| compound | space group | theory | result |
|---|---|---|---|
| wurtzite CdSe | P63mc | mBEEF | unit cell volume 117.3 Å³; number of formula units Z 2; volume per atom 29.33 Å³ |
| Si10C10F | P-3m1 | r2SCAN+rVV10 | unit cell volume (Z = 2) 438.9 Å³ |
| MgLuZn | P-62m | SevenNet-l3i5 (machine-learned potential) | unit cell volume 196.2 Å³; number of formula units Z 3 |
| Nb2VCr21 | C2/m | DFT-r2SCAN | unit cell volume 573.6 Å³; number of formula units Z 2 |
| HgO (mercury oxide) | Pbcm | r2SCAN+rVV10 | unit cell volume (8 atoms) 135.5 Å³ |
| Rh(CO2)(CO3) | R32 | r2SCAN+rVV10 | unit cell volume (hexagonal axes, 144 atoms) 1976 Å³ |
| orthorhombic digallium triselenide | Imm2 | r2SCAN+rVV10 | unit cell volume (Z = 2) 247.1 Å³ |
| Ba2Cu3AgO4 | C2/m | DFT-r2SCAN | unit cell volume (20 atoms) 340.3 Å³; volume per atom 17.01 Å³ |
| Li4Cr3Ti3V2O16 | P1 | DFT-r2SCAN | unit cell volume (Z = 1) 284.2 Å³ |
| monoclinic Ga2S3 | Cc | MACE-MPA-0+D3(BJ) (machine-learned potential) | unit cell volume (Z = 4) 434.6 Å³; volume per atom 21.73 Å³ |
| Li5PS4Cl2 | Amm2 | DFT-r2SCAN | unit cell volume 441.6 Å³; number of atoms in the cell 24; volume per atom 18.40 Å³ |
| NbSBr3 | C2/c | r2SCAN+rVV10 | unit cell volume 1103 Å³; number of atoms in the cell 40 |